First-principles data

Holes in ilmenite-type ZnSnO3 (space group R-3, no. 148) was studied in HSE06+SOC, where its Seebeck coefficient at 300 K (doping 1e+18 per cm³) equals 804 μV/K, its Seebeck coefficient at 300 K (doping 1e+19 per cm³) equals 606 μV/K, its Seebeck coefficient at 300 K (doping 1e+20 per cm³) equals 408 μV/K and its Seebeck coefficient at 300 K (doping 1e+21 per cm³) equals 214 μV/K. Conduction-band electrons in Cu3AsS4 (space group Pmn2_1, no. 31) was studied in r²SCAN+SOC (remark: The undoped crystal's own electrons and holes change the coefficient by 10 μV/K or more up to 10¹⁸ per cm³ at 300 K, up to 10¹⁹ at 600 K and up to 10²⁰ at 900 K, and the second set's often at heavier doping and lower temperature too. Those values hang on the gap, and on giving electrons and holes the same relaxation time. r2SCAN usually makes a gap too narrow. HSE06 gives these bands a gap of 0.94 eV), where its Seebeck coefficient at 300 K (doping 1e+18 per cm³) equals -262 μV/K, its Seebeck coefficient at 300 K (doping 1e+19 per cm³) equals -179 μV/K, its Seebeck coefficient at 300 K (doping 1e+20 per cm³) equals -121 μV/K and its Seebeck coefficient at 300 K (doping 1e+21 per cm³) equals -58 μV/K. Within r²SCAN+SOC, holes in GaS (space group P-6m2, no. 187) is found to have a Seebeck coefficient at 300 K (doping 1e+18 per cm³) of 498 μV/K, a Seebeck coefficient at 300 K (doping 1e+19 per cm³) of 302 μV/K and a Seebeck coefficient at 300 K (doping 1e+20 per cm³) of 123 μV/K. Holes in Ag2CdGeS4 (space group Pna2_1, no. 33) was studied in r²SCAN+SOC, where its Seebeck coefficient at 300 K (doping 1e+18 per cm³) equals 598 μV/K, its Seebeck coefficient at 300 K (doping 1e+19 per cm³) equals 402 μV/K, its Seebeck coefficient at 300 K (doping 1e+20 per cm³) equals 219 μV/K and its Seebeck coefficient at 300 K (doping 1e+21 per cm³) equals 81 μV/K. Within HSE06+SOC, electrons in AlN (space group F-43m) is found to have a Seebeck coefficient at 300 K (doping 1e+18 per cm³) of -460 μV/K, a Seebeck coefficient at 300 K (doping 1e+19 per cm³) of -266 μV/K, a Seebeck coefficient at 300 K (doping 1e+20 per cm³) of -100 μV/K and a Seebeck coefficient at 300 K (doping 1e+21 per cm³) of -24 μV/K. Within r²SCAN+SOC, conduction-band electrons in SrTiO3 (space group R-3c, no. 167) is found to have a Seebeck coefficient at 300 K (doping 1e+18 per cm³) of -610 μV/K, a Seebeck coefficient at 300 K (doping 1e+19 per cm³) of -413 μV/K, a Seebeck coefficient at 300 K (doping 1e+20 per cm³) of -226 μV/K and a Seebeck coefficient at 300 K (doping 1e+21 per cm³) of -83 μV/K. Holes in ordered Ba0.5Ca1.5Si5O3N6 (space group P1, no. 1) was studied in HSE06+SOC, where its Seebeck coefficient at 300 K (doping 1e+18 per cm³) equals 603 μV/K, its Seebeck coefficient at 300 K (doping 1e+19 per cm³) equals 405 μV/K, its Seebeck coefficient at 300 K (doping 1e+20 per cm³) equals 208 μV/K and its Seebeck coefficient at 300 K (doping 1e+21 per cm³) equals 57 μV/K. Holes in LaTa3O9 (space group P2_1/m, no. 11) was studied in r²SCAN+SOC, where its Seebeck coefficient at 300 K (doping 1e+18 per cm³) equals 746 μV/K, its Seebeck coefficient at 300 K (doping 1e+19 per cm³) equals 547 μV/K, its Seebeck coefficient at 300 K (doping 1e+20 per cm³) equals 349 μV/K and its Seebeck coefficient at 300 K (doping 1e+21 per cm³) equals 157 μV/K. Within r²SCAN+SOC, electrons in In4SeS5 (space group Pmmn) (remark: The undoped crystal's own electrons and holes change the coefficient by 10 μV/K or more up to 10¹⁸ per cm³ at 900 K, and the second set's often at heavier doping and lower temperature too. Those values hang on the gap, and on giving electrons and holes the same relaxation time. r2SCAN usually makes a gap too narrow. HSE06 gives these bands a gap of 1.27 eV) is found to have a Seebeck coefficient at 300 K (doping 1e+18 per cm³) of -248 μV/K, a Seebeck coefficient at 300 K (doping 1e+19 per cm³) of -92 μV/K and a Seebeck coefficient at 300 K (doping 1e+20 per cm³) of -26 μV/K. Within HSE06+SOC, holes in NaCl-type SnTe is found to have a Seebeck coefficient at 300 K (doping 1e+18 per cm³) of 166 μV/K, a Seebeck coefficient at 300 K (doping 1e+19 per cm³) of 87 μV/K and a Seebeck coefficient at 300 K (doping 1e+20 per cm³) of 58 μV/K. Conduction-band electrons in CuAl3Se5 (space group P1, no. 1) was studied in HSE06+SOC, where its Seebeck coefficient at 300 K (doping 1e+18 per cm³) equals -290 μV/K, its Seebeck coefficient at 300 K (doping 1e+19 per cm³) equals -125 μV/K, its Seebeck coefficient at 300 K (doping 1e+20 per cm³) equals -89 μV/K and its Seebeck coefficient at 300 K (doping 1e+21 per cm³) equals -28 μV/K. Within hybrid DFT (HSE06), conduction-band electrons in PrSF (space group P4/nmm, no. 129) is found to have a Seebeck coefficient at 300 K (doping 1e+18 per cm³) of -383 μV/K, a Seebeck coefficient at 300 K (doping 1e+19 per cm³) of -194 μV/K and a Seebeck coefficient at 300 K (doping 1e+20 per cm³) of -59 μV/K. Holes in Cd5OS4 (space group I-4m2, no. 119) was studied in r²SCAN+SOC (remark: The undoped crystal's own electrons and holes change the coefficient by 10 μV/K or more up to 10¹⁸ per cm³ at 900 K, and the second set's often at heavier doping and lower temperature too. Those values hang on the gap, and on giving electrons and holes the same relaxation time. r2SCAN usually makes a gap too narrow), where its Seebeck coefficient at 300 K (doping 1e+18 per cm³) equals 639 μV/K, its Seebeck coefficient at 300 K (doping 1e+19 per cm³) equals 441 μV/K, its Seebeck coefficient at 300 K (doping 1e+20 per cm³) equals 246 μV/K and its Seebeck coefficient at 300 K (doping 1e+21 per cm³) equals 74 μV/K. Holes in Ca3MoO6 (space group P2_1/c, no. 14) was studied in r²SCAN+SOC (remark: The holes are so heavy that they may hop rather than move in bands, which the calculation assumes), where its Seebeck coefficient at 300 K (doping 1e+18 per cm³) equals 779 μV/K, its Seebeck coefficient at 300 K (doping 1e+19 per cm³) equals 581 μV/K, its Seebeck coefficient at 300 K (doping 1e+20 per cm³) equals 383 μV/K and its Seebeck coefficient at 300 K (doping 1e+21 per cm³) equals 191 μV/K. Holes in Ca2VN3 (space group C2/c, no. 15) was studied in r²SCAN+SOC, where its Seebeck coefficient at 300 K (doping 1e+18 per cm³) equals 626 μV/K, its Seebeck coefficient at 300 K (doping 1e+19 per cm³) equals 429 μV/K, its Seebeck coefficient at 300 K (doping 1e+20 per cm³) equals 244 μV/K and its Seebeck coefficient at 300 K (doping 1e+21 per cm³) equals 96 μV/K. Within r²SCAN+SOC, conduction-band electrons in Bi2TiO5 (space group Pnma, no. 62) is found to have a Seebeck coefficient at 300 K (doping 1e+18 per cm³) of -641 μV/K, a Seebeck coefficient at 300 K (doping 1e+19 per cm³) of -443 μV/K, a Seebeck coefficient at 300 K (doping 1e+20 per cm³) of -249 μV/K and a Seebeck coefficient at 300 K (doping 1e+21 per cm³) of -83 μV/K. Conduction-band electrons in Lu2Ta2O7 (space group Fd-3m, no. 227) was studied in r²SCAN+SOC (remark: The undoped crystal's own electrons and holes change the coefficient by 10 μV/K or more up to 10²¹ per cm³ at 300 K, up to 10²¹ at 600 K and up to 10²¹ at 900 K, and the second set's often at heavier doping and lower temperature too. Those values, of which some even have their sign reversed, hang on the overlap, and on giving electrons and holes the same relaxation time. r2SCAN can close a real gap. HSE06 gives these bands no gap), where its Seebeck coefficient at 300 K (doping 1e+18 per cm³) equals 23 μV/K, its Seebeck coefficient at 300 K (doping 1e+19 per cm³) equals 23 μV/K, its Seebeck coefficient at 300 K (doping 1e+20 per cm³) equals 20 μV/K and its Seebeck coefficient at 300 K (doping 1e+21 per cm³) equals -40 μV/K. Within r²SCAN+SOC, electrons in ZrSi2O6 (space group C2/c) (remark: The electrons are so heavy that they may hop rather than move in bands, which the calculation assumes) is found to have a Seebeck coefficient at 300 K (doping 1e+18 per cm³) of -778 μV/K, a Seebeck coefficient at 300 K (doping 1e+19 per cm³) of -580 μV/K, a Seebeck coefficient at 300 K (doping 1e+20 per cm³) of -381 μV/K and a Seebeck coefficient at 300 K (doping 1e+21 per cm³) of -181 μV/K. Holes in BeCdGe2As4 (space group I-4, no. 82) was studied in r²SCAN+SOC (remark: The undoped crystal's own electrons and holes change the coefficient by 10 μV/K or more up to 10¹⁸ per cm³ at 600 K and up to 10¹⁹ at 900 K, and the second set's often at heavier doping and lower temperature too. Those values hang on the gap, and on giving electrons and holes the same relaxation time. r2SCAN usually makes a gap too narrow. HSE06 gives these bands a gap of 0.91 eV), where its Seebeck coefficient at 300 K (doping 1e+18 per cm³) equals 372 μV/K, its Seebeck coefficient at 300 K (doping 1e+19 per cm³) equals 214 μV/K, its Seebeck coefficient at 300 K (doping 1e+20 per cm³) equals 104 μV/K and its Seebeck coefficient at 300 K (doping 1e+21 per cm³) equals 43 μV/K. Within HSE06+SOC, conduction-band electrons in CaCuScSe3 (space group P2_1/m, no. 11) is found to have a Seebeck coefficient at 300 K (doping 1e+18 per cm³) of -488 μV/K, a Seebeck coefficient at 300 K (doping 1e+19 per cm³) of -291 μV/K, a Seebeck coefficient at 300 K (doping 1e+20 per cm³) of -104 μV/K and a Seebeck coefficient at 300 K (doping 1e+21 per cm³) of -18 μV/K. Within HSE06+SOC, holes in C10H26IKN2O6 (space group P-1, no. 2) (remark: The holes are so heavy that they may hop rather than move in bands, which the calculation assumes) is found to have a Seebeck coefficient at 300 K (doping 1e+18 per cm³) of 726 μV/K, a Seebeck coefficient at 300 K (doping 1e+19 per cm³) of 528 μV/K, a Seebeck coefficient at 300 K (doping 1e+20 per cm³) of 330 μV/K and a Seebeck coefficient at 300 K (doping 1e+21 per cm³) of 138 μV/K. Within HSE06+SOC, electrons in Na5MoO4N (space group Cmcm) is found to have a Seebeck coefficient at 300 K (doping 1e+18 per cm³) of -640 μV/K, a Seebeck coefficient at 300 K (doping 1e+19 per cm³) of -443 μV/K, a Seebeck coefficient at 300 K (doping 1e+20 per cm³) of -250 μV/K and a Seebeck coefficient at 300 K (doping 1e+21 per cm³) of -89 μV/K. Conduction-band electrons in Cu2GeO3 (space group Cc, no. 9) was studied in r²SCAN+SOC (remark: The undoped crystal's own electrons and holes change the coefficient by 10 μV/K or more up to 10¹⁸ per cm³ at 300 K, up to 10¹⁹ at 600 K and up to 10²⁰ at 900 K, and the second set's often at heavier doping and lower temperature too. Those values hang on the gap, and on giving electrons and holes the same relaxation time. r2SCAN usually makes a gap too narrow. HSE06 gives these bands a gap of 1.53 eV), where its Seebeck coefficient at 300 K (doping 1e+18 per cm³) equals -443 μV/K, its Seebeck coefficient at 300 K (doping 1e+19 per cm³) equals -259 μV/K, its Seebeck coefficient at 300 K (doping 1e+20 per cm³) equals -94 μV/K and its Seebeck coefficient at 300 K (doping 1e+21 per cm³) equals -21 μV/K. Within HSE06+SOC, holes in CuAuTeSe3 (space group P2_1/m, no. 11) is found to have a Seebeck coefficient at 300 K (doping 1e+18 per cm³) of 424 μV/K, a Seebeck coefficient at 300 K (doping 1e+19 per cm³) of 232 μV/K and a Seebeck coefficient at 300 K (doping 1e+20 per cm³) of 84 μV/K. Holes in AlAsO3 (space group R-3, no. 148) was studied in HSE06+SOC, where its Seebeck coefficient at 300 K (doping 1e+18 per cm³) equals 493 μV/K, its Seebeck coefficient at 300 K (doping 1e+19 per cm³) equals 298 μV/K, its Seebeck coefficient at 300 K (doping 1e+20 per cm³) equals 126 μV/K and its Seebeck coefficient at 300 K (doping 1e+21 per cm³) equals 36 μV/K. Within r²SCAN+SOC, conduction-band electrons in matlockite-type PrOCl is found to have a Seebeck coefficient at 300 K (doping 1e+18 per cm³) of -411 μV/K, a Seebeck coefficient at 300 K (doping 1e+19 per cm³) of -219 μV/K and a Seebeck coefficient at 300 K (doping 1e+20 per cm³) of -71 μV/K. Within r²SCAN+SOC, holes in LaMg3As3 (space group P63/mmc) (remark: The undoped crystal's own electrons and holes change the coefficient by 10 μV/K or more up to 10¹⁸ per cm³ at 900 K, and the second set's often at heavier doping and lower temperature too. Those values hang on the gap, and on giving electrons and holes the same relaxation time. r2SCAN usually makes a gap too narrow. HSE06 gives these bands a gap of 1.20 eV) is found to have a Seebeck coefficient at 300 K (doping 1e+18 per cm³) of 505 μV/K, a Seebeck coefficient at 300 K (doping 1e+19 per cm³) of 313 μV/K, a Seebeck coefficient at 300 K (doping 1e+20 per cm³) of 157 μV/K and a Seebeck coefficient at 300 K (doping 1e+21 per cm³) of 53 μV/K. Conduction-band electrons in KAs4O6Br (space group P6/mmm, no. 191) was studied in HSE06+SOC, where its Seebeck coefficient at 300 K (doping 1e+18 per cm³) equals -594 μV/K, its Seebeck coefficient at 300 K (doping 1e+19 per cm³) equals -397 μV/K, its Seebeck coefficient at 300 K (doping 1e+20 per cm³) equals -212 μV/K and its Seebeck coefficient at 300 K (doping 1e+21 per cm³) equals -80 μV/K. Holes in GeRuSe (space group Pmn2_1, no. 31) was studied in HSE06+SOC, where its Seebeck coefficient at 300 K (doping 1e+18 per cm³) equals 590 μV/K, its Seebeck coefficient at 300 K (doping 1e+19 per cm³) equals 398 μV/K, its Seebeck coefficient at 300 K (doping 1e+20 per cm³) equals 232 μV/K and its Seebeck coefficient at 300 K (doping 1e+21 per cm³) equals 106 μV/K. Holes in HgAu2F8 (space group P4/mcc, no. 124) was studied in HSE06+SOC, where its Seebeck coefficient at 300 K (doping 1e+18 per cm³) equals 687 μV/K, its Seebeck coefficient at 300 K (doping 1e+19 per cm³) equals 490 μV/K, its Seebeck coefficient at 300 K (doping 1e+20 per cm³) equals 298 μV/K and its Seebeck coefficient at 300 K (doping 1e+21 per cm³) equals 141 μV/K. Holes in CdSnAsP (space group Cc, no. 9) was studied in r²SCAN+SOC (remark: The undoped crystal's own electrons and holes change the coefficient by 10 μV/K or more up to 10¹⁸ per cm³ at 600 K and up to 10¹⁹ at 900 K, and the second set's often at heavier doping and lower temperature too. Those values, of which some even have their sign reversed, hang on the gap, and on giving electrons and holes the same relaxation time. r2SCAN usually makes a gap too narrow. HSE06 gives these bands a gap of 0.74 eV), where its Seebeck coefficient at 300 K (doping 1e+18 per cm³) equals 392 μV/K, its Seebeck coefficient at 300 K (doping 1e+19 per cm³) equals 226 μV/K, its Seebeck coefficient at 300 K (doping 1e+20 per cm³) equals 115 μV/K and its Seebeck coefficient at 300 K (doping 1e+21 per cm³) equals 45 μV/K. Holes in Bi2B8O15 (space group P-1, no. 2) was studied in HSE06+SOC, where its Seebeck coefficient at 300 K (doping 1e+18 per cm³) equals 550 μV/K, its Seebeck coefficient at 300 K (doping 1e+19 per cm³) equals 352 μV/K, its Seebeck coefficient at 300 K (doping 1e+20 per cm³) equals 158 μV/K and its Seebeck coefficient at 300 K (doping 1e+21 per cm³) equals 27 μV/K.